First-principles data

When the 189Os Mössbauer spectrum of Ba2CaOsO6 (space group Fm-3m) is calculated with r²SCAN, the osmium isomer shift δ<sub>IS</sub> (rel. to Ir-189 source) is -1.09 mm/s and the electric quadrupole interaction parameter eQV_zz for osmium is 0.00 mm/s.